Simulation summary

[dielectric-dependent PBE0] a-AlO1.29N0.14 deposited on GaN (remark: a learned potential made the glass): theoretical gate dielectric bandgap = 6.481 eV
[dielectric-dependent PBE0] a-La0.6Mg0.4O0.79N0.34 deposited on GaN (remark: a learned potential made the glass): theoretical gate dielectric bandgap = 2.989 eV
[dielectric-dependent PBE0] a-Al0.9Mg0.1O1.45 deposited on Ge (remark: a learned potential made the glass; this method failed its lab check): theoretical gate dielectric bandgap = 7.085 eV
[dielectric-dependent PBE0] a-P0.7Ga0.3O1.89N0.21 deposited on 4H-SiC (remark: a learned potential made the glass): theoretical gate dielectric bandgap = 7.931 eV